DFT results

CaCu2O3 in Cmmm was studied in PBEsol, where its unit cell volume equals 140.5 Å³ and its number of formula units Z equals 2.
Within r²SCAN, SrPb2Sn2 in Cmcm is found to have a unit cell volume (20 atoms) of 612.0 Å³.
LuHBrI in P-3m1 was studied in r2SCAN+D3(BJ), where its unit cell volume (8 atoms) equals 185.7 Å³.
Within r²SCAN, scandium oxysulphide in P-3m1 is found to have a unit cell volume (Z = 1) of 68.05 Å³ and a volume per atom of 13.61 Å³.
Within optB88-vdW, WMoSe6 in Pmma is found to have a unit cell volume of 546.2 Å³, a number of formula units Z of 2 and a volume per atom of 34.14 Å³.
In2AlGaB2N6 in P1 was studied in PBEsol, where its unit cell volume equals 133.2 Å³, its number of formula units Z equals 1 and its volume per atom equals 11.10 Å³.
Within r²SCAN, Zr4Ir12B15 in P-1 is found to have a unit cell volume (Z = 1) of 348.1 Å³.
Within mBEEF, dialuminum triselenide in I41md is found to have a unit cell volume (20 atoms) of 564.2 Å³ and a volume per atom of 28.21 Å³.
Within HSE06, silver thioaluminate in Ama2 is found to have a unit cell volume of 688.5 Å³ and a number of atoms in the cell of 32.
Within r²SCAN, Ru2B in Pnnm is found to have a unit cell volume of 70.20 Å³ and a number of formula units Z of 2.
Pd2NiSi6 in P-3m1 was studied in PET-OMat-S (machine-learned potential) (remark: doubtful: it relaxed to a cell whose proportions differ from the given one's by over 8%), where its unit cell volume equals 137.9 Å³ and its number of formula units Z equals 1.
Within r²SCAN, Hf2Zr3C2N3 in I4/mmm is found to have a unit cell volume (Z = 2) of 244.8 Å³.
Within r2SCAN+U+rVV10, Ba16Mn7SnI48 in P-1 is found to have a unit cell volume (72 atoms) of 2895 Å³.
Within r²SCAN, Sc6Mg6ReAu11Sn12 in Pm is found to have a unit cell volume of 808.6 Å³ and a number of formula units Z of 1.
CdBeZn2S4 in P3m1 was studied in PET-OMat-S (machine-learned potential), where its unit cell volume (Z = 1) equals 161.0 Å³.
Ba2Zn2Al in Immm was studied in HSE06, where its unit cell volume equals 308.8 Å³ and its number of atoms in the cell equals 10.
Ca3Ni7In2 in R3m was studied in r²SCAN, where its unit cell volume (hexagonal axes, 36 atoms) equals 568.1 Å³.
CdGa4As4S in R3m was studied in HSE06, where its unit cell volume (hexagonal axes) equals 701.7 Å³ and its number of atoms in the cell equals 30.
Within r²SCAN, Hf3GeO8 in I-42m is found to have a unit cell volume of 514.6 Å³, a number of formula units Z of 4 and a volume per atom of 10.72 Å³.
Within PBE, Al2Pb in I4/mmm is found to have a unit cell volume (Z = 2) of 135.6 Å³ and a volume per atom of 22.61 Å³.
Na3Ir4O12 in P1 was studied in r²SCAN, where its unit cell volume (Z = 1) equals 253.1 Å³.
Within optB86b-vdW, Y6NiSiGe in P-6 is found to have a unit cell volume of 217.8 Å³ and a number of atoms in the cell of 9.
Na4V2O7 in P212121 was studied in r²SCAN, where its unit cell volume (Z = 4) equals 751.4 Å³ and its volume per atom equals 14.45 Å³.
BaPd3Al2 in P6/mmm was studied in r²SCAN, where its unit cell volume equals 115.9 Å³ and its number of formula units Z equals 1.